Calculated properties

compound, symmetry, case, theory, remark, result
Pt(111) (Fm3̄m)/RhF₃(011̄2) (R3̄c) interface, -, -, r2SCAN+rVV10, -, shortest distance across 2.06 Å; interface dipole -2.16 eV
Ag₄CdSi₂S₇, "Cc, #9", "Al substituting for Si (Al(Si)), 4a position (0.35, 0.33, 0.79), optimal growth conditions for forming this defect", r2SCAN with HSE06 band edges, -, formation energy with Fermi level in mid gap -0.04 eV
Zr2TeSeS2, P2/m, 2 + 2 superlattice, rev-vdW-DF2, -, formation energy -1.41 eV/atom
Hf₇NbC₂N₂, "Pmm2, #25", -, HSE06, doubtful: it includes the strain energy of another functional's geometry, formation energy -1.03 eV/atom
Mn₂FeB₂, "P4/mbm, #127", -, r2SCAN, -, "electrons per atom (filled shells, Mn 3d) 5.8; band centre from the Fermi level (filled shells, Mn 3d) -2.55 eV; electrons per atom (filled shells, Fe 3d) 6.8; band centre from the Fermi level (filled shells, Fe 3d) -2.47 eV; electrons per atom (filled shells, B 2p) 2.7; band centre from the Fermi level (filled shells, B 2p) -4.65 eV"
K₂Sc₂UTe₆, "C2/m, #12", -, r2SCAN+rVV10, -, largest spin moment within a sphere 2.15 μB
MoRu5, Cmmm, -, SOGGA, -, density of states within about 0.2 eV of the Fermi level 1.072 states/eV per atom
CsPaSe₃, "Pm3̄m, #221", -, r2SCAN + spin-orbit coupling, -, valence split off energy 0.21 eV; valence spin splitting 0.00 meV; valence spin splitting coefficient α 0.00 eV Å; conduction spin splitting 0.00 meV; conduction spin splitting coefficient α 0.00 eV Å
Ni₂InTaO₆, "R3, #146", -, r2SCAN+U, -, Curie temperature 40 K; mean field temperature 66 K; Curie Weiss temperature -75 K; magnon bandwidth 19 meV
Au2P7, C2/m, -, r2SCAN, -, energy above hull 18 meV/atom; cohesive energy 3.47 eV/atom; density 5.74 g/cm³; formation energy with spin-orbit coupling -0.082 eV/atom
GdNi₂Sn₂, "P4/nmm, #129", -, r2SCAN, -, magnetic moment 0.00 μB/atom
Mg3TeO6, R-3, "Sb on Te's site, site 3a at 0 0 0", HSE06, further charges may be stable, transition level above valence band (+1/0) 0.35 eV; transition level below conduction band (+1/0) 4.75 eV; transition level above valence band (0/-1) 0.80 eV; transition level below conduction band (0/-1) 4.30 eV
"Er₃Si₅/Si(100), with Se segregated at the interface", -, -, r2SCAN with HSE06 band edges, this method failed its lab check; 4f levels left out, electron barrier 0.27 eV; hole barrier 0.85 eV
FeAlGe2, P42/mnm, -, r2SCAN, -, magnetic moment 0.46 μB/atom
TaW₃, "Fm3̄m, #225", -, r2SCAN, -, states at the Fermi level per eV per atom of its element (Ta 5d) 0.24; states at the Fermi level per eV per atom of its element (W 5d) 0.33
Mg₀.₅La₀.₅CoGe, "P4/nmm, #129", random alloy, r2SCAN, -, volume 18.4 Å³/atom
La₄Ga₂O₉ cuspidine(010) surface, -, "2 Ga termination above 2 O, a half layer of O, 2 O and 2 La, from the bulk band edges", r2SCAN, -, surface electron affinity 1.67 eV
Cs₂GaNpCl₆, "Fm3̄m, #225", -, r2SCAN+rVV10 shifted to the HSE06 gap, -, onset of direct absorption at 10 per μm 4.54 eV; direct absorption at 589 nm 0.00 per μm; efficiency of an ideal solar cell 0.5 μm thick by direct absorption 0.4 %
Te4I, R-3m, (10-17) surface, r2SCAN+rVV10, perhaps lowered by a distortion, surface energy 0.19 J/m2
Sc₄P₃S, "Pm3̄m, #221", -, r2SCAN, -, mean Bader charge (Sc) 1.70 e; mean Bader charge (P) -1.78 e; mean Bader charge (S) -1.48 e
Ag₈AuZn₂, "C2/m, #12", -, r2SCAN, "metallic, and in good metals electrons carry most of the heat", bulk over shear modulus 4.17; longitudinal sound speed 3.65 km/s; transverse sound speed 1.56 km/s; mean sound speed 1.76 km/s; Debye temperature 205 K; minimum lattice thermal conductivity 0.58 W/(m K)
Ca₂Hf₇O₁₆, "R3̄, #148", -, r2SCAN, -, highest phonon frequency 800 cm-1; mean phonon frequency 350 cm-1; Debye temperature of the mean phonon frequency 672 K; widest phonon gap 43 cm-1; zero point energy 65.1 meV/atom; isochoric specific heat at 298 K 0.303 J/(g K)
Ca₂MgNi₂, "Immm, #71", -, r2SCAN, -, resistivity times mean free path along worst axis 20.9 ×10⁻¹⁶ Ω m²
C₁₂H₁₂F₁₂, "P1̄, #2", -, r2SCAN+rVV10, -, energy above hull 225 meV/atom; cohesive energy 4.54 eV/atom; density 1.96 g/cm³
Na2CuPuCl8, P-1, -, r2SCAN+rVV10, -, energy above hull 45 meV/atom; cohesive energy 3.48 eV/atom; density 3.45 g/cm³; formation energy with spin-orbit coupling -1.779 eV/atom
Ca₃InN₃(010) surface, "Cmcm, #63", "In termination above Ca₂N₃, from the bulk band edges", HSE06, -, surface ionization energy 3.92 eV
4H-SiC/amorphous Y₀.₆Mg₀.₄O₀.₇₉N₀.₃₄ interface, -, -, r2SCAN with hybrid band edges, a learned potential made the glass, hole barrier 0.844 eV
NiSi₂(111) (Fm3̄m)/NaF(100) (Fm3̄m) interface, -, -, r2SCAN+rVV10, this method failed a lab check: work of separation, work of separation 0.337 J/m²
MnNiAl₂, "P4/mmm, #123", -, r2SCAN, -, nearest neighbours (Mn–Al) 2.55 Å; nearest neighbours (Ni–Al) 2.55 Å
orthorhombic MgSiN₂, -, "biaxial ε∥ = +1.5%, (100) plane", r2SCAN, -, lowest optical phonon at the zone centre (negative if imaginary) 220.8 cm⁻¹; mean electronic relative permittivity 4.110; long-wavelength refractive index (mean over directions) 2.027
SrMg₂Nb₂O₈, "R3m, #160", -, r2SCAN, -, electron effective mass 0.57 m_e
Ti₄AlSiN₂(112̄0) surface, "P6̄m2, #187", 7.4 Å thin film, r2SCAN, -, mean distance to the nearest neighbour 2.166 Å; distance between the film's outermost nuclei 5.903 Å; shortest distance between two atoms 1.925 Å